First-principles data

cubic Rb3SbTe3 (P2_13)
functional: r2SCAN+rVV10
volume of the unit cell (Z = 4): 1220 Å³

tetragonal Ga2LiAsSe2 (I-4m2)
functional: r2SCAN+rVV10
volume of the unit cell: 272.6 Å³
number of formula units Z: 2
volume per atom: 22.72 Å³

antifluorite Li2Se (Fm-3m)
functional: r2SCAN+D4
volume of the unit cell (Z = 4): 212.2 Å³

monoclinic FePdTe2Se2 (P2/m)
functional: PET-OMat-S (machine-learned potential)
remark: doubtful: it relaxed to a cell whose proportions differ from the given one's by over 8%
volume of the unit cell (Z = 1): 135.5 Å³

trigonal HgSrNa2Sb2 (P3m1)
functional: r2SCAN+rVV10
volume of the unit cell: 174.0 Å³
number of formula units Z: 1

Be5SeS4 (I-4m2)
functional: r2SCAN
volume of the unit cell: 300.2 Å³
number of formula units Z: 2

TiWAlC (P63mc)
functional: PBEsol
volume of the unit cell (8 atoms): 105.2 Å³

Au3Cu (Pm-3m)
functional: WC
volume of the unit cell (Z = 1): 63.15 Å³

Zr6Mo (R-3)
functional: EAM (force field)
volume of the unit cell (hexagonal axes, Z = 3): 455.2 Å³

Ca2ScN2 (P-3m1)
functional: PBEsol
volume of the unit cell: 86.95 Å³
number of atoms in the cell: 5

monoclinic Mg2Ca2Sr2Sb2AsP (Cm)
functional: r2SCAN+D3(BJ)
volume of the unit cell: 560.9 Å³
number of formula units Z: 2
volume per atom: 28.04 Å³

orthorhombic Mo5Nb3Ti (Imm2)
functional: r2SCAN
volume of the unit cell (18 atoms): 295.5 Å³
volume per atom: 16.42 Å³

Tl2Ti2GeMoO10 (Pna21)
functional: r2SCAN+U
volume of the unit cell: 1008 Å³
number of atoms in the cell: 64

pyrite-type PtSb2 (Pa-3)
functional: r2SCANh
volume of the unit cell: 271.7 Å³
number of atoms in the cell: 12
volume per atom: 22.64 Å³

hcp strontium
functional: r2SCAN-L
volume of the unit cell (2 atoms): 110.9 Å³

tetragonal MnCa2O2Cl2 (I4/mmm)
functional: r2SCAN+rVV10
volume of the unit cell (Z = 2): 232.7 Å³

Ti2GeC MAX phase
functional: r2SCAN
volume of the unit cell: 106.4 Å³
number of formula units Z: 2

IrSbS (Pca21)
functional: PET-OMat-S+D3(BJ) (machine-learned potential)
volume of the unit cell (Z = 4): 220.0 Å³
volume per atom: 18.34 Å³

cubic RuTh (Pm-3m)
functional: r2SCAN
volume of the unit cell (Z = 1): 44.72 Å³
volume per atom: 22.36 Å³

monoclinic yttrium pentaphosphide (YP5) (P2_1/m)
functional: r2SCAN
volume of the unit cell (12 atoms): 245.5 Å³

monoclinic Bi4Sb2Te9 (C2/m)
functional: rVV10
volume of the unit cell (30 atoms): 1070 Å³
volume per atom: 35.66 Å³

monoclinic AuClF (C2/c)
functional: HSE06+D3(BJ)
volume of the unit cell (12 atoms): 237.7 Å³
volume per atom: 19.81 Å³

monoclinic PuZnKO5 (C2/c)
functional: r2SCAN
volume of the unit cell (32 atoms): 498.6 Å³
volume per atom: 15.58 Å³

Ag2CdGeS4 (I-4)
functional: HSE06
volume of the unit cell (16 atoms): 373.1 Å³